Computed values

GaRb3P2 (Ibam)
functional: hybrid DFT (HSE06)
calculated band gap: 1.3 eV

Na2Cu2PaSe4 (C2/m)
functional: hybrid DFT (HSE06)
calculated band gap: 1.6 eV

Ag3Sc2 (I4/mmm)
functional: HISS
calculated band gap: 0.0 eV

ZrNi2Si2 (I4/mmm)
functional: DFT (r2SCAN)
calculated band gap: 0.0 eV

Ga3AlSe4 (P63mc)
functional: hybrid DFT (HSE06)
calculated band gap: 1.8 eV

Ag2Au2Ga3 (C2/m)
functional: DFT (r2SCAN)
calculated band gap: 0.0 eV

ZnFe8Nb3 (P3m1)
functional: DFT-PBEsol
calculated band gap: 0.0 eV

ScY3P4 (P2/c)
functional: hybrid DFT (HSE06)
calculated band gap: 0.0 eV

SnSe2 (Pa-3)
functional: r²SCAN+rVV10
calculated band gap: 0.0 eV
measured: SnSe2 (P-3m1): band gap 1.03 eV

Cu7Mn11O24 (P1)
functional: hybrid DFT (HSE06)
calculated band gap: 1.2 eV

CuO (P4_2/mmc), (100) biaxial strain, ε_∥ = +4.5%, ε_⊥ = 0
functional: DFT (r2SCAN)
calculated band gap: 0.0 eV

BiZn2Y6 (Immm)
functional: DFT (r2SCAN)
calculated band gap: 0.0 eV

Zn6CTeCl6 (P4/mmm)
functional: DFT (LDA)
calculated band gap: 0.0 eV

Ti2V2S5Se3 (Pm), keeping the V2Sn2S5Se3 lattice
functional: HSE06+D3(BJ)
calculated band gap: 0.0 eV

CdMg4TeSe4 (Imm2)
functional: hybrid DFT (HSE06)
calculated band gap: 2.3 eV

ZnF6 (P-1)
functional: r²SCAN+rVV10
calculated band gap: 1.8 eV